When RbPaO2S (P4mm) is calculated with r2SCAN, the theoretical band gap is 2.38 eV.
We ran PBEsol on BeO (P42/mnm) (+1% biaxial strain in the (001) plane, other dimensions held) and found that its energy relative to the unstrained cell is 1.827 meV/atom and its mean in-plane stress, positive in tension is 4.499 GPa.